First-principles data

[DFT (PBEsol)] hexagonal Co7Ir [No. 187]: total magnetic moment = 10.88 μB per formula unit
[r2SCAN meta-GGA] rhombohedral AuBaH [No. 166]: net magnetic moment = 0.00 μB/formula unit
[r²SCAN+rVV10] hexagonal AsCsZn [No. 194]: net magnetic moment = 0.00 μB per formula unit
[TM] tetragonal FeVW [No. 129] (remark: doubtful): total spin moment per formula unit = 1.63 μB
[r2SCAN meta-GGA] Mg3Pd [P63/mmc]: total magnetic moment = 0.00 μB/formula unit
[DFT (PBE)] tetragonal Au2BaGe2 [No. 139]: total spin moment = 0.00 μB per formula unit
[r2SCAN meta-GGA] orthorhombic CsF4Tl [No. 57]: net magnetic moment per f.u. = 0.00 μ_B
[DFT (PBEsol)] hexagonal AlNV2 [No. 194]: total magnetization = 0.00 μB per formula unit
[r2SCAN meta-GGA] CaMnIrO6 [Fdd2]: net moment per formula unit = 0.00 μB
[r²SCAN+rVV10] Hf2In5 [P4/mbm]: magnetic moment = 0.00 μB/formula unit
[HISS] monoclinic Cu2F8NiSr [No. 10] (remark: not the ground state): total magnetic moment = 4.00 μB per formula unit
[HSE06 hybrid DFT] Ce3Th4O14 [C2/m]: magnetic moment per formula unit = 0.00 μB
[r2SCAN meta-GGA] rhombohedral CrS8Sb3 [No. 166]: net magnetic moment = 1.94 μB per formula unit
[r²SCAN+rVV10] monoclinic CdH2O4Pt [No. 12]: total spin moment = 0.00 μB per formula unit
[r²SCAN+rVV10] monoclinic ClO4SSc [No. 15]: net magnetic moment = 0.00 μB per formula unit
[DFT (PBE)] cubic NiPS [No. 198]: total spin moment = 0.00 μB per formula unit
[r2SCAN meta-GGA] monoclinic Ba5Bi6O18 [No. 12]: total magnetization = 0.00 μB per formula unit
[r2SCAN meta-GGA] orthorhombic I2O4Pb3Te [No. 38]: magnetic moment = 0.00 μB per formula unit
[r²SCAN+rVV10] rhombohedral KS2Ti [No. 166] (remark: the magnetic order is undecided): total spin moment = 0.00 μB/formula unit
[DFT (PBEsol)] hexagonal Co2Ge2PdPt [No. 187] (remark: another spin order may be lower): total spin moment = 2.46 μB per formula unit
[PBE+D4] monoclinic Cd2CuO4Zn [No. 6] (remark: another spin order may be lower): total spin moment = 1.02 μB per formula unit
[LAK] orthorhombic C2N2NbV3 [No. 25] (remark: another spin order may be lower): total spin moment = 1.20 μB per formula unit
[DFT (PBEsol)] RhCo2CuAl2 [P-4m2] (remark: another spin order may be lower): total magnetization = 3.30 μB per formula unit
[r²SCAN+rVV10] Ni2In-type Cu2In: net magnetic moment = 0.00 μB per formula unit
[r2SCAN meta-GGA] rhombohedral Bi3Mg3Y [No. 160]: net moment = 0.00 μB/formula unit
[r2SCAN meta-GGA] monoclinic DyLuO4 [No. 8] (remark: another spin order may be lower): magnetic moment = 5.00 μB/formula unit
[r²SCAN+rVV10] trigonal SbSc3Se2 [No. 164]: total spin moment = 0.00 μB per formula unit
[PBE+U] KCaCoF6 [P1] (remark: another spin order may be lower): magnetic moment per formula unit = 4.00 μB
[r2SCAN meta-GGA] trigonal Cu15FeS36Zn20 [No. 156]: total magnetization = 3.57 μB per formula unit
[r2SCAN meta-GGA] hexagonal AlNiZr [No. 189]: net magnetic moment = 0.00 μB per formula unit
[r2SCAN meta-GGA] SmAg4Cd [F-43m] (remark: 4f moments left out): total spin moment per formula unit = 0.00 μB
[r2SCAN meta-GGA] hexagonal B4MnTi [No. 191]: total magnetic moment = 0.00 μB/formula unit